{"formula": "R-MnO2", "xc": "r2SCAN+U", "largest altermagnetic splitting [eV]": 0.23, "mean altermagnetic splitting [eV]": 0.028, "lead of the best altermagnetic order over the best other [meV per magnetic atom]": 7.1}